{"compound": "K2MnV2O7", "space_group": "P-421m, tetragonal", "method": "r2SCAN+U", "root-mean-square displacement of K along one axis at 298 K [angstrom]": 0.156, "root-mean-square displacement of Mn along one axis at 298 K [angstrom]": 0.120, "root-mean-square displacement of V along one axis at 298 K [angstrom]": 0.106, "root-mean-square displacement of O along one axis at 298 K [angstrom]": 0.146}